Simulation summary

Q: What does r²SCAN give for VFe₅ [P4/mmm]?
A: The CIELAB lightness is 78, the redness (a*) is 3, the CIELAB yellow-blue coordinate b* is 0.00 and the C* is 3.

Task: estimate the HSE result for holes in DyCuPb [P63mc].
Answer: Seebeck coefficient at 600 K and a carrier concentration of 1e+18 cm⁻³ -20 μV K⁻¹, Seebeck coefficient at 600 K and a carrier concentration of 1e+19 cm⁻³ -20 μV K⁻¹, Seebeck coefficient at 600 K and a carrier concentration of 1e+20 cm⁻³ -19 μV K⁻¹ and Seebeck coefficient at 600 K and a carrier concentration of 1e+21 cm⁻³ 5 μV K⁻¹

Q: What does r²SCAN give for Ba₂PdOsO₆ [C2/m]?
A: The 2p orbital population per O atom (occupied states) is 5.0 and the occupied O 2p band centre relative to EF is -3.68 eV.

Q: What does r2SCAN+rVV10 give for Mg₅Sb₃ [Cm]?
A: The mean atomic volume is 27.5 Å³/atom.

Task: estimate the r²SCAN result for SrCaO2 [P4/mmm] (at 300 K).
Answer: lattice thermal conductivity (κl) along [100] 7.1 W/(m K), lattice thermal conductivity along the b axis 7.1 W/(m K) and lattice part of the thermal conductivity along c 6.3 W/(m K)

Q: What does r2SCAN+rVV10 give for Na2Mg2BiAs [P4mm]?
A: The calculated smallest same-k valence-to-conduction gap with SOC is 0.45 eV.

Q: What does r2SCAN+rVV10 give for CsTlAgBr₆ [C2]?
A: The energy above the convex hull is 80 meV atom⁻¹, the cohesive energy of the solid is 2.48 eV/atom, the density ρ is 4.45 g/cm3 and the ΔEf with SOC is -0.780 eV/atom.

Task: estimate the r2SCAN+rVV10 result for the (101) surface of AgCuHgGeTe4 [I-4] (ending in half a plane of Te over Hg).
Answer: WF 4.87 eV

Task: estimate the r2SCAN+rVV10 result for La₆SiAs₂Se₃ [C2/m].
Answer: EFG tensor eigenvalue Vzz for Si 0.27 ×10²¹ V/m², η of the EFG at Si 0.40, EFG tensor eigenvalue Vzz for As 1.32 ×10²¹ V/m², η of the EFG at As 0.32, magnitude of the As quadrupole coupling constant 9.91 MHz and maximum arsenic nuclear quadrupole resonance (NQR) frequency 5.04 MHz

Task: estimate the r²SCAN result for Y₂MnPt₇P₃ [I4̄m2].
Answer: EFG tensor eigenvalue Vzz for Y -1.27 ×10²¹ V/m², η of the EFG at Y 0.66, EFG tensor eigenvalue Vzz for Mn -0.16 ×10²¹ V/m², η of the EFG at Mn 0.91, magnitude of the Mn quadrupole coupling constant 1.28 MHz and maximum manganese nuclear quadrupole resonance (NQR) frequency 0.343 MHz

Task: estimate the r²SCAN result for Th₂CoAu [P2₁/m].
Answer: average Bader volume of Th 23.8 Å3, average Bader volume of Co 19.9 Å3 and average Bader volume of Au 27.6 Å3

Task: estimate the r2SCAN+rVV10 result for amorphous Si41Na32Al27 oxide (remark: a learned potential made the glass).
Answer: high-frequency dielectric constant 2.26 and static dielectric constant (electronic + ionic) 6.44

Q: What does HSE give for interstitial Na (Naᵢ) in glassy O₆₀Y₄₀ (remark: this method missed its lab check; a learned potential made the glass; only 2 of 6 sites gave a value)?
A: The standard deviation over sites of the vertical charge transition level above the VBM, charge 0 to +1 is 0.21 eV.

Q: What does r²SCAN give for Er₃GeN₂ [P6₃/mmc] (remark: 4f moments left out)?
A: The total magnetic moment per atom is 0.00 μ_B/atom.

Q: What does r²SCAN give for Ba₃WO₆ [R3̄]?
A: The strongest IR peak position is 317 1/cm, the highest infrared intensity among the vibrational modes is 3730 km/mol, the infrared intensity sum is 10386 km/mol and the highest infrared-active longitudinal optical mode frequency is 642 1/cm.

Q: What does r2SCAN+rVV10 give for a neutral Se monovacancy (VSe) in MgHg₂Se₂S [Cmc2₁] (Se-rich limit)?
A: The formation energy before geometry optimization is 2.95 eV and the total moment difference (final − initial) is 0.0 μ_B.

Task: estimate the r²SCAN result for a neutral O vacancy (4-fold site) in RbGaHf2O6 [P4/mmm] (30-atom cell).
Answer: calculated largest Eg near the Fermi energy 3.063 eV and calculated energy gap between occupied and unoccupied states 3.063 eV

Q: What does PET-OMAD-S (machine-learned potential) give for VTa4 [R-3m]?
A: The bulk modulus B is 174 GPa.

Q: What does HSE give for CaTeO4 [Pbcn]?
A: The calculated band gap Eg is 4.35 eV.

Q: What does HSE06 with spin–orbit coupling give for the Hg₀.₁₂₅Zn₀.₈₇₅Te/Zn₀.₁₈₇₅Cd₀.₈₁₂₅S₀.₄₃₇₅Te₀.₅₆₂₅ interface, (001) orientation, at the in-plane lattice constant of GaSb?
A: The conduction-band offset (Zn₀.₁₈₇₅Cd₀.₈₁₂₅S₀.₄₃₇₅Te₀.₅₆₂₅ minus Hg₀.₁₂₅Zn₀.₈₇₅Te) is -0.635 eV, the valence-band offset (Hg₀.₁₂₅Zn₀.₈₇₅Te minus Zn₀.₁₈₇₅Cd₀.₈₁₂₅S₀.₄₃₇₅Te₀.₅₆₂₅) is 0.377 eV, the calculated Eg(Hg₀.₁₂₅Zn₀.₈₇₅Te) is 1.595 eV and the calculated Eg(Zn₀.₁₈₇₅Cd₀.₈₁₂₅S₀.₄₃₇₅Te₀.₅₆₂₅) is 1.337 eV.

Task: estimate the r²SCAN result for Ta₂NbRu [P4/mmm] ((100)-plane biaxial strain: -1.5%).
Answer: mean atomic volume 16.4 Å³/atom

Task: estimate the r²SCAN result for ScAlCr₂S₆ [R3].
Answer: calculated band gap Eg 1.02 eV

Q: What does r²SCAN give for Bi6AuO12 [R-3]?
A: The μ0M is 0.040 T and the P(EF) is -56 %.

Task: estimate the r²SCAN result for the O 1s XPS peak of Bi₂WO₆ [Aea2] (reference: IrO2, in space group 136).
Answer: binding energy below the valence band edge 528.14 eV, shift in binding energy -1.86 eV, core-level shift excluding final-state screening -2.83 eV and final-state screening contribution to the chemical shift 0.97 eV

Task: estimate the r²SCAN result for La₂Rh₃Ir₂B₄ [Fmmm].
Answer: optical absorption per unit volume of a small spherical particle in water between 400 and 700 nm 15 μm²/μm³ and optical absorption per unit volume of a small spherical particle in water between 700 and 1350 nm 4.6 μm²/μm³

Q: What does r²SCAN give for CrRu₂ [C2/m]?
A: The EFG tensor eigenvalue Vzz for Cr is -0.72 ×10²¹ V/m², the η of the EFG at Cr is 0.98, the magnitude of the Cr quadrupole coupling constant is 2.61 MHz and the maximum chromium nuclear quadrupole resonance (NQR) frequency is 1.50 MHz.

Task: estimate the DD-RSH-CAM result for a S-on-Zn antisite defect (SZn) in 8H-ZnS [P6₃mc] (2b site (1/3, 2/3, 0.75)).
Answer: (+/2+) defect level above the top of the valence band 0.43 eV, (+/2+) defect level below the bottom of the conduction band 3.67 eV, (0/+) defect level above the top of the valence band 1.10 eV, (0/+) defect level below the bottom of the conduction band 3.00 eV, (-/0) defect level above the top of the valence band 2.62 eV and (-/0) defect level below the bottom of the conduction band 1.48 eV

Task: estimate the r2SCAN+rVV10+SOC result for In4AlN5 [R3m].
Answer: calculated lowest direct band-gap energy E_dir 0.286 eV

Q: What does r²SCAN give for Ba₂BiCmO₆ [P2₁/c] (for T = 300 K)?
A: The lattice thermal conductivity (κl) along [100] is 1.7 W/(m K), the lattice thermal conductivity along the b axis is 1.7 W/(m K) and the lattice part of the thermal conductivity along c is 1.4 W/(m K).

Q: What does r2SCAN shifted to the HSE06 gap give for Na₃MnH₇ [Fmm2]?
A: The long-wavelength refractive index is 1.76, the ε∞ is 3.11, the index of refraction at 589 nm is 1.80, the long-wavelength Δn is 0.052, the refractive-index anisotropy at 589 nm is 0.053 and the direct optical absorption onset E_onset at 1 μm⁻¹ is 3.87 eV.

Task: estimate the r2SCAN with HSE06 band edges result for Mg on Al's site in Li3AlF6 [Pna21] (remark: further charges may be stable).
Answer: number of unpaired electrons in the 0 charge state 1 and number of unpaired electrons in the -1 charge state 0.00

Task: estimate the r²SCAN result for Hf3GeAs2 [Immm].
Answer: imaginary part of the dielectric constant due to interband transitions at 3 eV 15 and imaginary part of the dielectric constant due to interband transitions at 5 eV 12